Calculated properties

| compound | symmetry | system | method | remark | result |
|---|---|---|---|---|---|
| manganese ruthenium germanide MnRuGe | P63/mmc | lattice fixed to that of MnCoGe | PBEsol+DMFT | - | maximum PM-phase persistent d-shell moment 2.672 μ_B; maximum short-time (τ = 0) d-shell moment 3.022 μ_B |
| intermetallic Pd2Co3In3 | P-62m | lattice fixed to that of Pd2Au3In3 | PBEsol+DMFT | - | maximum PM-phase persistent d-shell moment 1.684 μ_B; maximum short-time (τ = 0) d-shell moment 1.892 μ_B |
| intermetallic PtPdNi2(11-20) | R-3m | 5.3 Å thick layer | PBEsol+DMFT | - | maximum PM-phase persistent d-shell moment 0.832 μ_B; maximum short-time (τ = 0) d-shell moment 1.055 μ_B |
| intermetallic MnPb4 | Fmmm | (001) in-plane biaxial strain of +2%, no out-of-plane cell relaxation | PBEsol+DMFT | not the ground state | maximum PM-phase persistent d-shell moment 3.596 μ_B; maximum short-time (τ = 0) d-shell moment 3.720 μ_B |
| NdRu2CP | Cmcm | - | PBEsol+DMFT | - | maximum PM-phase persistent d-shell moment 0.090 μ_B; maximum short-time (τ = 0) d-shell moment 1.500 μ_B; mass enhancement factor 1.095 |
| chromium nitride CrN | I4/m | - | PBEsol+DMFT | - | maximum PM-phase persistent d-shell moment 0.341 μ_B; maximum short-time (τ = 0) d-shell moment 1.926 μ_B; mass enhancement factor 1.402 |
| ordered FeAl1.5Ga0.5 | Fd-3m | - | PBEsol+DMFT | - | maximum PM-phase persistent d-shell moment 0.379 μ_B; maximum short-time (τ = 0) d-shell moment 1.716 μ_B; mass enhancement factor 1.452 |
| chromium cobalt germanide Cr3Co4Ge2 | P-3m1 | - | PBEsol+DMFT | - | maximum PM-phase persistent d-shell moment 2.773 μ_B; maximum short-time (τ = 0) d-shell moment 3.169 μ_B |
| Sc2MnNiO6 | P21/c | - | PBEsol+DMFT | - | maximum PM-phase persistent d-shell moment 2.945 μ_B; maximum short-time (τ = 0) d-shell moment 3.132 μ_B |
| lead cobalt fluoride PbCo2F6 | P-31m | - | PBEsol+DMFT | - | maximum PM-phase persistent d-shell moment 2.923 μ_B; maximum short-time (τ = 0) d-shell moment 2.936 μ_B |
| intermetallic CrCu5 | Cmmm | - | PBEsol+DMFT | - | maximum PM-phase persistent d-shell moment 4.013 μ_B; maximum short-time (τ = 0) d-shell moment 4.143 μ_B |
| ordered HfV2As0.5P0.5 | C2/m | (2+2) SL | PBEsol+DMFT | - | maximum PM-phase persistent d-shell moment 0.211 μ_B; maximum short-time (τ = 0) d-shell moment 1.895 μ_B; mass enhancement factor 1.254 |
| intermetallic Nb2Ir3 | I4/mmm | - | PBEsol+DMFT | - | maximum PM-phase persistent d-shell moment 0.073 μ_B; maximum short-time (τ = 0) d-shell moment 1.685 μ_B; mass enhancement factor 1.043 |
| intermetallic LiTiRhSn | F-43m | - | PBEsol+DMFT | - | maximum PM-phase persistent d-shell moment 0.056 μ_B; maximum short-time (τ = 0) d-shell moment 1.632 μ_B |
| CrBiScCuO6 | Cm | - | PBEsol+DMFT | - | maximum PM-phase persistent d-shell moment 2.142 μ_B; maximum short-time (τ = 0) d-shell moment 2.498 μ_B |
| ordered Sr0.5Ca0.5MoO4 | I-4m2 | neutral point defect Sr_i, 36 atoms per supercell | PBEsol+DMFT | - | maximum PM-phase persistent d-shell moment 0.841 μ_B; maximum short-time (τ = 0) d-shell moment 1.653 μ_B |
| intermetallic Fe3Pd2Pt2Ni | I4mm | (1+1) SL | PBEsol+DMFT | - | maximum PM-phase persistent d-shell moment 2.757 μ_B; maximum short-time (τ = 0) d-shell moment 2.916 μ_B |
| intermetallic AgCu4CoSn2 | Pmm2 | +1% isotropic strain within the (010) plane | PBEsol+DMFT | - | maximum PM-phase persistent d-shell moment 0.882 μ_B; maximum short-time (τ = 0) d-shell moment 1.570 μ_B; mass enhancement factor 1.932 |
| titanium niobium oxide TiNbO4 | Cmmm | - | PBEsol+DMFT | - | maximum PM-phase persistent d-shell moment 0.190 μ_B; maximum short-time (τ = 0) d-shell moment 1.445 μ_B; mass enhancement factor 1.188 |
| intermetallic CoNi5 | P4/mmm | +0.5% isotropic strain within the (001) plane | PBEsol+DMFT | - | maximum PM-phase persistent d-shell moment 1.112 μ_B; maximum short-time (τ = 0) d-shell moment 1.707 μ_B; mass enhancement factor 2.352 |
| intermetallic MnRu2Ga | R-3m | - | PBEsol+DMFT | - | maximum PM-phase persistent d-shell moment 2.766 μ_B; maximum short-time (τ = 0) d-shell moment 3.105 μ_B |
| zirconium niobium selenide ZrNbSe4 | P2/m | two-dimensional crystal, 1-layer | PBEsol+DMFT | - | maximum PM-phase persistent d-shell moment 0.216 μ_B; maximum short-time (τ = 0) d-shell moment 1.704 μ_B; mass enhancement factor 1.122 |
| intermetallic CrPd4 | - | (001)-oriented slab, approximately 8 Å thick | PBEsol+DMFT | not the ground state | maximum PM-phase persistent d-shell moment 4.426 μ_B; maximum short-time (τ = 0) d-shell moment 4.501 μ_B |
| tantalum vanadium tin selenide Ta2VSnSe8 | P3m1 | under uniaxial strain of -3% in the [11-20] direction, other dimensions fixed | PBEsol+DMFT | - | maximum PM-phase persistent d-shell moment 1.129 μ_B; maximum short-time (τ = 0) d-shell moment 2.109 μ_B; mass enhancement factor 1.655 |
| zirconium nickel silicide ZrNi2Si2 | I4/mmm | -0.75% strain applied along the [001] axis | PBEsol+DMFT | - | maximum PM-phase persistent d-shell moment 0.052 μ_B; maximum short-time (τ = 0) d-shell moment 0.965 μ_B; mass enhancement factor 1.139 |
| hexagonal MnPtGa | P63/mmc | - | PBEsol+DMFT | - | maximum PM-phase persistent d-shell moment 3.729 μ_B; maximum short-time (τ = 0) d-shell moment 3.850 μ_B |
| FeCaSrBaO6 | F-43m | - | PBEsol+DMFT | - | maximum PM-phase persistent d-shell moment 2.652 μ_B; maximum short-time (τ = 0) d-shell moment 2.961 μ_B |
| tantalum telluride TaTe4 | P4/mcc | point defect Nb_Ta, sublattice concentration 1/8 | PBEsol+DMFT | - | maximum PM-phase persistent d-shell moment 0.087 μ_B; maximum short-time (τ = 0) d-shell moment 1.723 μ_B |
| VTaGe | I4/mmm | - | PBEsol+DMFT | - | maximum PM-phase persistent d-shell moment 0.914 μ_B; maximum short-time (τ = 0) d-shell moment 2.124 μ_B; mass enhancement factor 1.831 |
| Ga2NiCo2CuFe2 | P-4m2 | - | PBEsol+DMFT | - | maximum PM-phase persistent d-shell moment 2.240 μ_B; maximum short-time (τ = 0) d-shell moment 2.540 μ_B |
| YMn2SnSi | I4mm | - | PBEsol+DMFT | not the ground state | maximum PM-phase persistent d-shell moment 2.324 μ_B; maximum short-time (τ = 0) d-shell moment 2.844 μ_B |
| chromium aluminum fluoride CrAlF6 | Fm-3m | - | PBEsol+DMFT | - | maximum PM-phase persistent d-shell moment 2.939 μ_B; maximum short-time (τ = 0) d-shell moment 3.020 μ_B |